crystal  symmetry  case  theory  remark  result
SnScAgS3  Cmcm  -  hybrid DFT (HSE06)  -  calculated least direct gap 2.06 eV; calculated band gap with spin-orbit coupling 1.61 eV; calculated least direct gap with spin-orbit coupling 2.01 eV
Mo5Ti2  R-3m  -  EAM (force field)  -  lowest optical phonon at the zone centre (negative if imaginary) 152.9 cm⁻¹
Pt4S6TeSe  Cm  -  SOGGA  doubtful: it includes the strain energy of another functional's geometry  energy of mixing from Pt2S3Se and Pt2S3Te in the Pm structure 1.577 meV/atom
TiAg4Te4  I-42m  -  r²SCAN+rVV10 and r²SCAN  -  largest longitudinal e 0.20 C/m²; largest longitudinal d 8.6 pC/N; largest shear d 19.7 pC/N; size of hydrostatic d 0.0 pC/N; largest longitudinal g 87.7 mV m/N; largest thickness coupling k2 0.7 %
AuNi2Sc3  P4/mmm  -  DFT (r2SCAN)  -  elastic constant (C11) 173 GPa; elastic constant (C12) 82.3 GPa; elastic constant (C13) 90.8 GPa; elastic constant (C33) 172 GPa; elastic constant (C44) 43.6 GPa; elastic constant (C66) 45.4 GPa
BaCoPuO6  P-31c  -  r²SCAN+U shifted to the HSE06 gap  -  refractive index at long wavelengths 2.24; electronic permittivity 5.03; refractive index at 589 nm 2.40; birefringence at long wavelengths 0.205; birefringence at 589 nm 0.261; onset of direct absorption at 1 per μm 2.67 eV
Sc2Ba3O6  I4/mmm  -  DFT (r2SCAN)  -  static dielectric constant 18.5
CuAgRbBr6  Cm  -  hybrid DFT (HSE06)  -  calculated band gap 0.63 eV
HfWNbC3  P3m1  -  PET-MAD-S 1.6 (machine-learned potential)  -  lowest optical phonon at the zone centre (negative if imaginary) 91.99 cm⁻¹
Zr0.5Hf0.5O2  Pbca  random solid solution  DFT (r2SCAN)  -  formation energy -3.76 eV/atom
Pnma CaTiO3(010) on R-3c LaAlO3(01-12), fit 3  -  -  r²SCAN+rVV10  -  shortest distance across 1.80 Å
AlCu6  R-3  -  PET-OMat-S (machine-learned potential)  -  formation energy -0.04 eV/atom
Al4CoMg  Pmma  -  DFT (PBEsol)  -  phonon-limited resistivity at 300 K along the best direction 9.49 μΩ cm; ratio of the highest to the lowest resistivity by direction 2.52; phonon-limited resistivity at 77 K by Ziman's formula 1.66 μΩ cm; rise of the phonon-limited resistivity with temperature at 300 K 0.392 % per K; Drude lifetime of the electrons at 300 K 18.9 fs; plasma energy in PBEsol 4.10 eV
YbBaAsBr  R3m  -  r²SCAN+rVV10  -  calculated band gap with spin-orbit coupling 0.00 eV
HgCdBeSe3  P3m1  (0001) in-plane biaxial strain of +1%  hybrid DFT (HSE06)  -  calculated band gap 1.24 eV
zeta-Mn2N  -  -  DFT (r2SCAN)  -  mean linear thermal expansion at 300 K 13.2 ppm/K; fully quasi harmonic thermal expansion at 300 K 13.9 ppm/K; electrons part of thermal expansion -0.2 ppm/K; mean Gruneisen parameter at 300 K 1.34; thermal pressure at 300 K 4.3 MPa/K; zero point swelling 1.00 % of volume
Pt2Y3La  Pmc21  -  DFT (r2SCAN)  -  plasma frequency 2.11 eV; rms Fermi velocity 2.26 ×10⁵ m/s; resistivity times mean free path 27.3 ×10⁻¹⁶ Ω m²; lowest plasma frequency 1.62 eV; highest plasma frequency 2.54 eV; resistivity times mean free path along best axis 20.1 ×10⁻¹⁶ Ω m²
Pt2Yb2Li  Immm  -  DFT (r2SCAN)  -  formation energy -1.01 eV/atom
molybdenite (MoS2)  P63/mmc  chlorine-for-sulfur substitution adjacent to a tantalum-for-molybdenum substitution  hybrid DFT (HSE06)  -  net spin moment (charge 0) 0 μB; net spin moment (charge -1) 1 μB
Cr2MoMn  R-3m  -  AM05  doubtful  magnetic moment 0.07 μB/atom
Pb4SSe2Te  R3m  -  GFN1-xTB (tight binding)  without LO-TO splitting  highest zone-center phonon 269 cm-1
Sr2Zn5Al3  P-4m2  -  DFT (r2SCAN)  -  permittivity at 633 nm (ε1) -6.4; permittivity at 633 nm (ε2) 22
Cr3Nb2B4  P21/c  -  DFT (r2SCAN)  -  mean Bader basin volume (Nb) 11.8 Å³; mean Bader basin volume (Cr) 9.1 Å³; mean Bader basin volume (B) 9.6 Å³
amorphous Mo50Ni50  -  -  DFT (r2SCAN)  a learned potential made the glass; some cells are partly ordered  harmonic heat capacity (500 K) 0.315 J/(g K); harmonic heat capacity (600 K) 0.317 J/(g K)